Calculated properties

formula & symmetry & system & theory & result \\
\hline
MgZn4Se3Te2 & R3m & - & HSE06 & lowest q = 0 optical phonon frequency ν_opt (minus sign if imaginary) 28.89 1/cm \\
AuGe3Sr & I4mm & - & optB88-vdW & lowest q = 0 optical phonon frequency ν_opt (minus sign if imaginary) 59.81 1/cm \\
C2PV4Zn & P-6m2 & - & PBEsol & lowest q = 0 optical phonon frequency ν_opt (minus sign if imaginary) 107.3 1/cm; 300 K lattice-scattering resistivity in the basal plane 32.06 micro-ohm cm; phonon-limited resistivity along the c axis at 300 K 32.21 micro-ohm cm; λ 0.245; 300 K electron mean free path 7.309 nm \\
Co2CuNb3 & P-3m1 & - & PET-OMat-S (machine-learned potential) & lowest q = 0 optical phonon frequency ν_opt (minus sign if imaginary) 86.18 1/cm \\
BePb3S3Se & R3m & - & PBEsol & lowest q = 0 optical phonon frequency ν_opt (minus sign if imaginary) -238.7 1/cm \\
Al6CuRh & Fm-3m & - & LDA & lowest q = 0 optical phonon frequency ν_opt (minus sign if imaginary) 76.05 1/cm \\
Ba2Cu3S5 & Cmmm & +3% biaxial strain in the (001) plane, other dimensions held & PBEsol & lowest q = 0 optical phonon frequency ν_opt (minus sign if imaginary) 35.44 1/cm \\
Al2PdSrZn & I4mm & - & r2SCAN & lowest q = 0 optical phonon frequency ν_opt (minus sign if imaginary) 104.0 1/cm \\